Simulation summary

r²SCAN+rVV10 run on ZnSnAs2 in R3m finished: formation enthalpy = -0.2 eV atom⁻¹ [experiment: ZnSnAs2 (I-42d): formation enthalpy = -58.6 kJ/mol]
r2SCAN run on La2CoPd3As4 in P-4m2 finished: bulk modulus = 113 GPa
r2SCAN run on Ti3C2S in P6_3/mmc finished: 3d-projected local density of states at the Fermi level per eV per titanium atom = 0.39, 2p-projected local density of states at the Fermi level per eV per carbon atom = 0.025, 3p-projected local density of states at the Fermi level per eV per sulfur atom = 0.024
r2SCAN run on Na16W7TeO32 in P-43m finished: bulk modulus = 60 GPa
HSE06 run on K2BeSiSe4 in Fddd finished: calculated direct gap Eg^dir = 3.28 eV, calculated electronic band gap Eg with SOC included = 3.09 eV
r²SCAN+SOC run on Rb2SeI2Br4 in I4/m finished: valence-band spin-splitting energy = 0.00 meV, valence-band spin-splitting coefficient α = 0.00 eV Å, spin-orbit-induced spin splitting in the conduction band = 0.00 meV, CB spin-splitting coefficient α = 0.00 eV Å
r2SCAN run on CaPd5P in P4/mmm finished: ωp = 3.95 eV, rms Fermi velocity ⟨v_F²⟩^(1/2) = 6.57 ×10⁵ m/s, product of resistivity and mean free path = 21.7 ×10⁻¹⁶ Ω m², minimum plasma frequency = 3.80 eV, maximum Drude plasma frequency = 4.25 eV, ρ × λ (best axis) = 17.9 ×10⁻¹⁶ Ω m²
HSE06+SOC run on TiTa(PO4)3 in R3c, p-type carriers (remark: The holes are so heavy that they may hop rather than move in bands, which the calculation assumes) finished: peak τ-scaled power factor σS²/τ at 300 K = 8.5 ×10¹⁰ W/(m K² s), peak τ-scaled power factor σS²/τ at 600 K = 10 ×10¹⁰ W/(m K² s), peak τ-scaled power factor σS²/τ at 900 K = 11 ×10¹⁰ W/(m K² s)